Compound  Theory  Result
P4/mmm FeNi(100) deposited on I4$_{1}$md NbAs(001), coincidence cell 2  r2SCAN+rVV10  shortest distance across 2.39 Å; contact potential 0.393 eV
I4$_{1}$md NbP(001) deposited on Pnma PdSi(101)  r2SCAN+rVV10  shortest distance across 2.45 Å
P63/mmc Co(0001) on P-4m2 CdZnTe2(100) [zincblende (110)]  r2SCAN+rVV10  shortest distance across 2.44 Å; interface dipole 0.80 eV
I4/mmm Gd2BiO2(101) on P63mc InN(10-10)  r2SCAN+rVV10  shortest distance across 2.21 Å; interface dipole -2.11 eV
I4/mcm Cr$_{5}$B$_{3}$(001) deposited on Cmcm InI(010)  r2SCAN+rVV10  shortest distance across 2.57 Å; interface dipole 0.53 eV
P6/mmm AlB$_{2}$(10$\bar{1}$2) deposited on I$\bar{4}$2d AgGaS$_{2}$(101)  r2SCAN+rVV10  shortest distance across 2.32 Å; interface dipole -0.505 eV
Fd-3m C(100) on Im-3 CoSb3(110)  r2SCAN+rVV10  shortest distance across 1.82 Å
P6$_{3}$/mmc Cr$_{2}$AlC(0001) deposited on Pnma BiF$_{3}$(100)  r2SCAN+rVV10  shortest distance across 1.68 Å; interface dipole -0.71 eV
P4$_{2}$/mnm RuO$_{2}$(101) deposited on P$\bar{3}$m1 Nd$_{2}$O$_{2}$Se(0001), coincidence cell 2  r2SCAN+rVV10  shortest distance across 1.98 Å; interface dipole 1.46 eV
I4/mmm La$_{2}$BiO$_{2}$(101) deposited on C2/c Nb$_{2}$O$_{5}$(001)  r2SCAN+rVV10  shortest distance across 1.95 Å; interface dipole -3.24 eV
Fm$\bar{3}$m CaTe(100) deposited on I$\bar{4}$2d SiO$_{2}$(110)  r2SCAN+rVV10  shortest distance across 2.21 Å
Pnma HfSi(001) deposited on R$\bar{3}$c Al$_{6}$Ge$_{5}$(11$\bar{2}$0)  r2SCAN+rVV10  shortest distance across 2.49 Å; interface dipole -0.56 eV